Computed values

With r2SCAN+U+rVV10, we obtain for FeRhO$_6$S [P-1] (remark: the magnetic order is undecided) a total magnetic moment of 0.07 μB per formula unit. Calculations on In$_9$Mo$_2$S$_4$ [P-3m1] with r2SCAN+rVV10 yield a total magnetic moment of 0.00 μB per formula unit. With DFT-PBE, we obtain for VTi$_3$O$_8$ [Cm] (remark: another spin order may be lower) a total magnetic moment of 1.00 μB per formula unit. With DFT-r2SCAN, we obtain for Cr$_4$Cs$_2$O$_9$ [P4$_2$/m] (remark: another spin order may be lower) a total magnetic moment of 8.00 μB per formula unit.